NiTi0.5Mn0.5O3 (space group R-3), random alloy by r²SCAN+U => mixing energy per atom (ΔE_mix) 12.0 meV/atom, regular-solution interaction parameter 0.241 eV per shared site, net spin magnetic moment per atom 0.10 μB per atom, ρ 5.36 g/cm^3, excess volume over the linear Vegard interpolation between end members 0.0 %
RbBSe3 (space group P2_1/c), fluorine substitutional on selenium (F_Se), Wyckoff position 4e (0.04, 0.69, 0.86), at the chemical potential limit most favorable to the defect by r²SCAN+rVV10 with HSE06 band edges => charge-state +1 formation energy (E_F at the VB maximum) 0.65 eV, charge-state 0 formation energy (E_F at the VB maximum) 1.56 eV, charge-state -1 formation energy (E_F at the VB maximum) 2.48 eV
MgWN2 (space group P6_3/mmc) by LDA (remark: doubtful) => electron effective mass m* 0.64 m0
Ba2HI2F (space group P-4m2), at 300 kelvin by r²SCAN+rVV10 => Λ_median of heat-carrying phonons 13 nm, median v_g of heat-carrying phonons 1.5 km/s, thermal-conductivity-weighted median phonon lifetime 8.4 ps